r2SCAN run on RuP3O9 in P-1, no. 2, oxygen–phosphorus anti-site defect pair, charge: 0 (remark: ends as another defect, in which an exchanged atom lies far from the site that it was given) finished: total energy change on exchanging the positions of two nearby atoms = 11.12 eV
r2SCAN+rVV10 run on InBiBa2Se5 in Cmc21, no. 36, bismuth–indium anti-site defect pair, charge: 0 finished: total energy change on exchanging the positions of two nearby atoms = 0.89 eV
r2SCAN run on InTi2N in P63/mmc, no. 194, indium–titanium anti-site defect pair, charge: 0 finished: total energy change on exchanging the positions of two nearby atoms = 3.62 eV
r2SCAN+U run on ferric orthophosphate-II, oxygen–phosphorus anti-site defect pair, charge: 0 (remark: ends as another defect, in which an exchanged atom lies far from the site that it was given) finished: total energy change on exchanging the positions of two nearby atoms = 10.98 eV